{"formula": "ScAu3", "sg": "Pmmn, #59", "xc": "r²SCAN", "spectral width of the indefinite-permittivity range [eV]": 0.00, "⟨ε2^inter⟩ (800–2500 nm)": 31}
{"formula": "ordered Cd0.125Zn0.875Se", "sg": "F-43m, #216", "case": "n-type conduction", "xc": "HSE06 + spin-orbit coupling", "maximum S²σ/τ at 300 K [×10¹⁰ W/(m K² s)]": 1.5, "maximum S²σ/τ at 600 K [×10¹⁰ W/(m K² s)]": 4.0, "maximum S²σ/τ at 900 K [×10¹⁰ W/(m K² s)]": 7.2}
{"formula": "cubic perovskite CsHgF3", "sg": "Pm-3m, #221", "xc": "HSE", "calculated lowest direct bandgap [eV]": 4.85, "calculated electronic band gap Eg with SOC included [eV]": 2.32, "calculated lowest direct bandgap including spin-orbit interaction [eV]": 4.77}
{"formula": "C22H17As", "sg": "P21, #4", "xc": "r2SCAN+rVV10", "number of 4p electrons per arsenic atom in filled states": 2.9, "barycentre of the filled part of the As 4p band referenced to the valence band edge Ev [eV]": -3.00}
{"formula": "CrAsS2", "sg": "C2/m", "xc": "HSE12s", "mean density of states in a window of roughly ±0.4 eV centred on EF [states/eV per atom]": 0.158, "maximum spin magnetic moment on a single atom [Bohr magnetons]": 2.953}
{"formula": "Sc3NiRu2", "sg": "Cmmm, #65", "xc": "r²SCAN", "ε1 at 633 nm": 1.2, "imaginary part of the relative permittivity at 633 nm": 12}
{"formula": "Nb6AlTe", "sg": "Pm-3, #200", "xc": "r²SCAN", "modulus of rigidity [GPa]": 69.3, "modulus of elasticity [GPa]": 183, "negative ratio of transverse to axial strain": 0.32, "density ρ [g/cm^3]": 8.27, "bulk modulus B [GPa]": 172, "universal elastic anisotropy (AU)": 0.03}
{"formula": "PbVO2(PO4)", "sg": "P21/c, #14", "xc": "r²SCAN", "electron effective mass in a direction tilted 11 degrees from the c axis [mₑ]": 23, "effective electron mass in the b direction [mₑ]": 25}
{"formula": "NbTi2SiC4", "sg": "P3m1", "case": "(11-20) surface, 6.5 Å film", "xc": "GGA-PBEsol", "mean density of states in a window of roughly ±0.2 eV centred on EF [states/eV per atom]": 0.419}
{"formula": "bcc Cs(110)/cubic Laves phase YRh2(110) interface", "xc": "r2SCAN+rVV10", "work of separation (WoS) [J/m²]": 1.05, "shortest interfacial contact distance [Å]": 3.22, "interfacial contact potential [eV]": -2.10}
{"formula": "NiNb3S6", "sg": "P6322, #182", "xc": "r²SCAN", "bulk modulus B0 [GPa]": 88}
{"formula": "monoclinic HfO2", "sg": "P21/c", "case": "Ba on Hf's site next to Si on Hf's site", "xc": "HSE", "remark": "the host may rearrange around Ba_Hf–Si_Hf(0); the host may rearrange around Ba_Hf(0)", "pair binding energy for neutral defects (energy cost of separating the pair) [eV]": 2.06}
{"formula": "Ba4Al2Ge2AsP", "sg": "Pm, #6", "xc": "LAK", "calculated band gap Eg [eV]": 0.42}
{"formula": "F-43m TiPtGe(100) on F-43m GaAs(100), fit 2", "xc": "r2SCAN+rVV10", "work of separation (WoS) [J/m²]": 2.52, "shortest interfacial contact distance [Å]": 2.47, "dipole potential step across the interface [eV]": 0.0344}
{"formula": "Ti2NiPt", "sg": "Pmmn, #59", "xc": "r²SCAN", "single-crystal elastic constant C11 [GPa]": 194, "single-crystal elastic constant C12 [GPa]": 169, "single-crystal elastic constant C13 [GPa]": 119, "single-crystal elastic constant C22 [GPa]": 290, "single-crystal elastic constant C23 [GPa]": 150, "single-crystal elastic constant C33 [GPa]": 293}
{"formula": "Sc6FeRu5", "sg": "Immm, #71", "xc": "r²SCAN", "maximum ρλ over the transport axes [×10⁻¹⁶ Ω m²]": 20.7}
{"formula": "Sc2InP", "sg": "R-3m, #166", "xc": "r²SCAN", "wavelength at the reflectance minimum [nm]": 740, "reflectivity at the dip [%]": 44}
{"formula": "AgCuGa2Te2Se2", "sg": "C2, #5", "case": "silver vacancy, growth conditions giving the lowest defect formation energy", "xc": "r2SCAN+rVV10 with HSE06 band edges", "defect formation enthalpy with the Fermi energy at midgap [eV]": -0.09}
{"formula": "RbKUCl6", "sg": "P-31c, #163", "xc": "r2SCAN+U shifted to the HSE06 gap", "RI (long-wavelength limit)": 1.59, "electronic contribution to the dielectric constant": 2.52, "589 nm refractive index": 1.61, "Δn (long-wavelength limit)": 0.013, "birefringence at a wavelength of 589 nm": 0.015, "Abbe number (νd)": 37}
{"formula": "Cs3Bi2V3O12", "sg": "P63, #173", "xc": "r²SCAN", "modulus of rigidity [GPa]": 14, "modulus of elasticity [GPa]": 34}
{"formula": "FeRhIrAl", "sg": "F-43m, #216", "xc": "r2SCAN + spin-orbit coupling", "Fe orbital moment for magnetization along the a axis [Bohr magnetons]": 0.067, "Rh orbital moment for magnetization along the a axis [Bohr magnetons]": 0.015, "Ir orbital moment for magnetization along the a axis [Bohr magnetons]": 0.065}
{"formula": "ZnFeVO4", "sg": "C2/m, #12", "xc": "r2SCAN+U", "energy above the convex hull [meV per atom]": 0.0, "density ρ [g/cm^3]": 5.25}
{"formula": "InSb3O6", "sg": "Pbca, #61", "xc": "r2SCAN+rVV10", "average volume per atom [Å³ per atom]": 16.0}
{"formula": "anhydrite (CaSO4)", "sg": "Cmcm, #63", "case": "-1.6% strain applied along the [100] axis", "xc": "GGA-PBEsol", "energy difference ΔE with respect to the unstrained lattice [meV per atom]": 1.253, "uniaxial stress σ (positive in tension) [GPa]": -2.034}
{"formula": "NiPdO3", "sg": "R-3, #148", "case": "(01-12) surface plane, terminated by 2 O over Ni, from the bulk band edges", "xc": "r2SCAN+U", "VBM depth below vacuum [eV]": 6.55}
{"formula": "V3O5F", "sg": "P-1", "xc": "r2SCAN+U", "number of 3d electrons per vanadium atom in filled states": 3.0, "barycentre of the filled part of the V 3d band referenced to the valence band edge Ev [eV]": -3.58, "number of 2p electrons per oxygen atom in filled states": 4.9, "barycentre of the filled part of the O 2p band referenced to the valence band edge Ev [eV]": -4.52, "number of 2p electrons per fluorine atom in filled states": 5.6, "barycentre of the filled part of the F 2p band referenced to the valence band edge Ev [eV]": -6.36}
{"formula": "Sc2Zn7", "sg": "Cmcm, #63", "xc": "r²SCAN", "average volume per atom [Å³ per atom]": 15.7}
{"formula": "YVO4(110)–Au(111) interface", "xc": "r2SCAN+rVV10", "remark": "this method failed a lab check: a work of adhesion's change between two substrates", "interfacial cleavage energy [J/m²]": 0.470, "adhesion work (no more than twice the surface energy of the metal) [J/m²]": 0.469, "angle of contact [deg]": 128}
{"formula": "C12H17NO4", "sg": "C2/c, #15", "xc": "r2SCAN+rVV10", "mean atoms-in-molecules (AIM) charge on C [e]": 0.33, "mean atoms-in-molecules (AIM) charge on H [e]": 0.12, "mean atoms-in-molecules (AIM) charge on O [e]": -1.26, "mean atoms-in-molecules (AIM) charge on N [e]": -1.06}
{"formula": "Zr3NiAu2Zn3", "sg": "P-62m, #189", "xc": "r²SCAN", "Bader volume averaged over Zr sites [Å3]": 14.3, "Bader volume averaged over Ni sites [Å3]": 16.0, "Bader volume averaged over Au sites [Å3]": 25.3, "Bader volume averaged over Zn sites [Å3]": 15.5}
{"formula": "Li2CdSiTe4", "sg": "I-42m, #121", "xc": "PBEsol+D3(BJ)", "bulk modulus B0 [GPa]": 38}
{"formula": "Y3ScO6", "sg": "Cmc21", "case": "holes", "xc": "r2SCAN + spin-orbit coupling", "Seebeck coefficient S at T = 900 K and doping concentration 1e+18 cm⁻³ [μV/K]": 796, "Seebeck coefficient S at T = 900 K and doping concentration 1e+19 cm⁻³ [μV/K]": 597, "Seebeck coefficient S at T = 900 K and doping concentration 1e+20 cm⁻³ [μV/K]": 400, "Seebeck coefficient S at T = 900 K and doping concentration 1e+21 cm⁻³ [μV/K]": 208}